Simulation summary

## Sc2Ge3Br12 (P-31m), start: r²SCAN
G0W0@r²SCAN results
smallest direct quasiparticle gap from G0W0 on top of r2SCAN: 4.18 eV
energy difference between the lowest direct and fundamental quasiparticle gaps (G₀W₀, r²SCAN starting point): 0.33 eV

## RbAlO2 (Fd-3m)
G0W0@r²SCAN results
smallest direct quasiparticle gap from G0W0 on top of r2SCAN: 6.58 eV
energy difference between the lowest direct and fundamental quasiparticle gaps (G₀W₀, r²SCAN starting point): 0.00 eV